Within DFT (r2SCAN), SrAgSi in #119 is found to have a perceptual lightness L* of 78, a CIE 1976 a* coordinate of -8, a colour coordinate b* of 14 and a colour coordinate C* (CIELAB) of 16. Within DFT (r2SCAN), Mg₂Ir₃Ge in #166 is found to have a perceptual lightness L* of 82, a CIE 1976 a* coordinate of 0.00, a colour coordinate b* of 0.00 and a colour coordinate C* (CIELAB) of 1. Within DFT (r2SCAN), SrMgAg₂Sn₂ in #164 is found to have a perceptual lightness L* of 69, a CIE 1976 a* coordinate of 9, a colour coordinate b* of -9 and a colour coordinate C* (CIELAB) of 13. Within DFT (r2SCAN), Ni₂AsTe in #187 is found to have a perceptual lightness L* of 84, a CIE 1976 a* coordinate of -4, a colour coordinate b* of 17 and a colour coordinate C* (CIELAB) of 17. Within DFT (r2SCAN), ZrTiAs₂ in #186 is found to have a perceptual lightness L* of 74, a CIE 1976 a* coordinate of 1, a colour coordinate b* of 5 and a colour coordinate C* (CIELAB) of 6. Within DFT (r2SCAN), ScNiRhAu in #47 is found to have a perceptual lightness L* of 82, a CIE 1976 a* coordinate of 0.00, a colour coordinate b* of -1 and a colour coordinate C* (CIELAB) of 1. Within DFT (r2SCAN), Mg2Ag2Au3 in C2/m is found to have a perceptual lightness L* of 89, a CIE 1976 a* coordinate of 3, a colour coordinate b* of 7 and a colour coordinate C* (CIELAB) of 8. Nb₄Ir₅Zn in #123 was studied in DFT (r2SCAN), where its perceptual lightness L* equals 80, its CIE 1976 a* coordinate equals -2, its colour coordinate b* equals -3 and its colour coordinate C* (CIELAB) equals 4.